Crystal; Symmetry; Theory; Result
Ge₃S₄Se₂; P-3m1, trigonal; PBE+D3(BJ); unit cell volume (9 atoms) 182.6 Å³
aluminate sodalite Ca₄Al₆WO₁₆; I-43m, cubic; HSEsol; "unit cell volume 808.9 Å³; number of formula units Z 2"
GeInSbS₄; R3m, rhombohedral; DFT (LDA); unit cell volume (hexagonal axes, Z = 3) 440.2 Å³
CsAlS₂; C2/c, monoclinic; DFT-r2SCAN; unit cell volume (16 atoms) 501.3 Å³
Ni2V2O7; C2/m; r²SCAN+U; unit cell volume (22 atoms) 259.6 Å³
Sr2MgWO6; I4/m; PET-OMat-S (machine-learned potential); unit cell volume (20 atoms) 257.8 Å³
Ag₂RuF₆; C2/m, monoclinic; DFT-r2SCAN; unit cell volume (Z = 2) 264.8 Å³
Fe2Se3O9; P63/m; PBE+U; "unit cell volume 430.6 Å³; number of atoms in the cell 28"